Simulation summary

r2SCAN+U run on (VO)₃(AsO₄)₂·2H₂O [P1̄] finished: net moment per formula unit = 3.00 μB
DFT-r2SCAN run on La₁₂Ni₂Sn₃ [I4/mmm] finished: net moment per formula unit = 2.53 μB